Crystal & Symmetry & Method & Cv (T = 50 K) [J/(mol K)] & Cv (T = 100 K) [J/(mol K)] & Cv (T = 200 K) [J/(mol K)] & Cv (T = 298 K) [J/(mol K)] & Cv (T = 600 K) [J/(mol K)] & Cv (T = 1000 K) [J/(mol K)] \\
\hline
CrO(SeO₄) & P-1 & r²SCAN & 16.1 & 47.6 & 96.6 & 124.6 & 157.5 & 168.0 \\
K₂AgCaBr₅ & Cmc2₁ & r2SCAN+rVV10 & 123.3 & 184.5 & 212.4 & 218.7 & 223.2 & 224.1 \\